At the r²SCAN level, VFe6Al in P4/mmm shows a L* of 79, a CIELAB red-green coordinate a* of 0.00, a CIELAB b* of -4 and a chroma C* of 4.